When AlPO4·2H2O in P21/c is calculated with r2SCAN (remark: without LO-TO splitting), the highest zone-center phonon frequency is 3534 cm⁻¹.
We ran r2SCAN on Re₃Tc in P6₃/mmc and found that its interband ε2 (0.5 eV) is 100, its interband ε2 (0.75 eV) is 51, its interband ε2 (1 eV) is 33, its interband ε2 (1.25 eV) is 26, its interband ε2 (1.5 eV) is 24 and its interband ε2 (2 eV) is 25.
When Tl₂Cu₅Cm₃S₈ in Cm is calculated with r2SCAN, the energy above hull is 2 meV/atom, the cohesive energy is 4.40 eV/atom, the density is 7.53 g/cm³, the net moment is 0.00 μB per formula unit and the formation energy with spin-orbit coupling is -1.114 eV/atom.
We ran r²SCAN+rVV10 on Na₃NpO₄(OH)₂·6H₂O in C2/c and found that its mean Bader basin volume (Na) is 8.4 Å³, its mean Bader basin volume (Np) is 13.6 Å³, its mean Bader basin volume (O) is 17.3 Å³ and its mean Bader basin volume (H) is 1.9 Å³.
When the VS₂–monolayer ZrS₂ interface is calculated with r²SCAN+rVV10, the unrelaxed work of separation is 0.265 J/m², the spacing is 3.27 Å, the work function of the contact is 5.68 eV and the change of vacuum level on adding the sheet is -0.0278 eV.
We ran r2SCAN on Mg₄CuAg₃Sb₄ in P4̄3m (remark: doubtful: differences from other cells or methods may come from unequal k-meshes, smearings or other settings) and found that its mean linear thermal expansion coefficient at 300 K is 16.91 10⁻⁶/K and its mean Grüneisen parameter at 300 K is 1.901.
When Y₂C₃N₆ in C2/m (-1.2% biaxial strain in the (001) plane) is calculated with r2SCAN, the lowest optical phonon at the zone centre (negative if imaginary) is 113.6 cm⁻¹, the mean electronic relative permittivity is 4.264 and the long-wavelength refractive index (mean over directions) is 2.065.
We ran r2SCAN on BaPt3In2 in P6/mmm and found that its width of hyperbolic range is 0.00 eV and its mean interband ε2 from 800 to 2500 nm is 34.